Calculated properties

Compound  Symmetry  Theory  Remark  Ratio of bulk to shear moduli (K/G)  Speed of sound (longitudinal) [km/s]  Shear wave velocity [km/s]  v_m [km/s]  Debye temperature (Θ_D) [K]  Minimum lattice thermal conductivity κ_min [W/m·K]
Lu-Co-Ga compound Lu₂CoGa₃  P-3m1  r2SCAN  metallic, and in good metals electrons carry most of the heat  1.51  4.35  2.58  2.85  324  0.77